Simulation summary

compound & space group & case & functional & remark & result \\
\hline
NiPd$_{2}$ & No. 12 & - & r2SCAN & - & electric field gradient V$_{zz}$ at Ni 1.19 ×10²¹ V/m²; η of the EFG at Ni 0.55; Ni quadrupolar coupling magnitude 4.65 MHz; position of the highest-frequency peak in the nickel NQR spectrum 2.44 MHz \\
pyrope (Mg$_{3}$Al$_{2}$Si$_{3}$O$_{12}$) & - & magnesium vacancy & DD-RSH-CAM & - & (0/+2) transition level above the valence band 1.80 eV; (0/+2) transition level below the conduction band 7.44 eV; (-1/0) acceptor level above the valence band 2.95 eV; (-1/0) acceptor level below the conduction band 6.29 eV; (-2/-1) double acceptor level above the valence band 3.00 eV; (-2/-1) double acceptor level below the conduction band 6.25 eV \\
CsPb$_{2}$CrBr$_{8}$ & No. 2 & - & HSE06 & - & magnitude of the largest Cr magnetic moment within atomic spheres 2.92 Bohr magnetons \\
delafossite AgAlO2 & R-3m & +3% shear strain between [0001] and [11-20] & PBEsol & - & lowest optical-branch frequency at the BZ center (negative for an imaginary mode) 99.06 cm⁻¹; ε$_{∞}$ (isotropic average) 6.014; orientationally averaged refractive index in the long-wavelength limit 2.452 \\
VMnB4 & P6/mmm & - & r2SCAN & - & g(E$_{F}$) 0.30 per eV per atom \\
Sc4PAs3 & Cmmm & -1.5% uniaxial strain along [010] & PET-OMat-S (machine-learned potential) & - & volume per atom 20.0 A^3/atom \\
SrGa$_{2}$(P$_{2}$O$_{7}$)$_{2}$ & No. 2 & free carriers (electrons) & HSE06 with spin–orbit coupling & - & thermopower S with 1e+18 carriers/cm³ at 300 K -404 μV/K; thermopower S with 1e+19 carriers/cm³ at 300 K -213 μV/K; thermopower S with 1e+20 carriers/cm³ at 300 K -69 μV/K \\
Ag$_{2}$MnV$_{2}$Se$_{6}$ & No. 12 & - & HSE06 & - & computed single-spin-channel band gap 1.81 eV \\
Na$_{2}$PbVCl$_{6}$ & No. 146 & - & r2SCAN+U+rVV10 & - & magnitude of m$_{s}$(V) with SOC 2.51 Bohr magnetons; total spin moment M$_{spin}$ with spin–orbit coupling (SOC) 3.00 μB per formula unit \\
K$_{3}$SiS$_{3}$ & No. 12 & - & r2SCAN+rVV10 & - & B/G 1.66; longitudinal wave speed c$_{L}$ 4.73 km/s; v$_{t}$ 2.73 km/s; mean acoustic wave velocity 3.03 km/s; Debye temperature 302 K; minimum lattice thermal conductivity 0.63 W/(m K) \\
SrLaAu$_{4}$ & No. 71 & - & r2SCAN & - & average Bader charge of Sr 1.46 e; average Bader charge of La 1.69 e; average Bader charge of Au -0.79 e \\
MnPd$_{4}$ & No. 87 & - & r2SCAN with spin–orbit coupling & - & Pd orbital moment for magnetization along the c axis 0.002 Bohr magnetons; Pd orbital moment for magnetization along the a axis -0.001 Bohr magnetons \\
CsSm(CO$_{3}$)$_{2}$ & No. 15 & oxygen vacancy, site 8f at 0.24 0.47 0.37, in the growth that favours it most & r2SCAN with HSE06 band edges & further charges may be stable & ΔE$_{f}$(q = +2) with the Fermi energy at the VBM -3.41 eV; ΔE$_{f}$(q = +1) with the Fermi energy at the VBM -0.61 eV; ΔE$_{f}$(q = 0) with the Fermi energy at the VBM 1.99 eV; ΔE$_{f}$(q = -1) with the Fermi energy at the VBM 7.48 eV; ΔE$_{f}$(q = -2) with the Fermi energy at the VBM 13.71 eV \\
χ-WCo$_{3}$ & - & -3% uniaxial strain along [0001] & PBEsol & - & lowest optical-branch frequency at the BZ center (negative for an imaginary mode) 107.8 cm⁻¹ \\
Ca2Sc3S6 & C2/m & - & r2SCAN & - & Ca 3d projected DOS at the Fermi level (states/eV per Ca atom) 0.21; Sc 3d projected DOS at the Fermi level (states/eV per Sc atom) 0.80; S 3p projected DOS at the Fermi level (states/eV per S atom) 0.039 \\
WCrMnGa & No. 216 & - & r2SCAN & - & g(E$_{F}$) 0.77 per eV per atom \\
ordered LaGe$_{0.5}$Si$_{1.5}$ & No. 44 & - & r2SCAN & - & hyperbolic bandwidth 0.00 eV; average interband dielectric loss factor ε″ over the 800–2500 nm band 37 \\
La2CuZn5 & Cmcm & - & r2SCAN & - & g(E$_{F}$) 0.73 per eV per atom \\
Ni2PdP & Cmcm & - & r2SCAN & - & color coordinate L* 77; color coordinate a* 4; color parameter b* 6; chroma C* 7 \\
MgCu$_{3}$Al$_{2}$ & No. 123 & - & r2SCAN & - & color coordinate L* 88; color coordinate a* -1; color parameter b* -1; chroma C* 2 \\
Zr$_{3}$RhIrAuZn$_{3}$ & No. 174 & - & r2SCAN & - & average Bader charge of Zr 1.65 e; average Bader charge of Rh -1.63 e; average Bader charge of Ir -1.95 e; average Bader charge of Au -1.28 e; average Bader charge of Zn -0.04 e \\
Pd3Pb on AlP(110) & - & - & r2SCAN & - & interfacial energy σ 0.27 J m⁻² \\
KMgBi & No. 129 & at 2 GPa & r2SCAN & without LO-TO splitting & highest phonon wavenumber at q = 0 (without LO–TO splitting) 266 cm⁻¹ \\
Ba3Au2In7 & R-3m & - & r2SCAN & - & color coordinate L* 83; color coordinate a* 2; color parameter b* 2; chroma C* 3 \\